Calculated properties

1. Cu2B2Se3S in C2: HSE06 hybrid DFT unit cell volume 259.5 Å³, number of formula units Z 2
2. CuBiTe2 in P3m1: DFT (PBEsol) unit cell volume (Z = 1) 126.3 Å³
3. TaNb4 in P-1: MACE-MPA-0 (machine-learned potential) unit cell volume 91.48 Å³, number of formula units Z 1
4. GaAlSc3YN6 in C2: MACE-MPA-0 (machine-learned potential) unit cell volume (Z = 2) 273.4 Å³, volume per atom 11.39 Å³
5. CoAg2PdIn2 in P3m1: r2SCAN meta-GGA unit cell volume (Z = 1) 103.1 Å³
6. HfSi2N4 in P2_1/m: DFT (PBEsol) unit cell volume 171.1 Å³, number of atoms in the cell 14
7. CuCoCaSi2 in I-4m2: DFT (PBEsol) unit cell volume (10 atoms) 151.4 Å³
8. silicon phosphide in I4mm: PET-OMAD-S (machine-learned potential) unit cell volume 62.18 Å³, number of atoms in the cell 4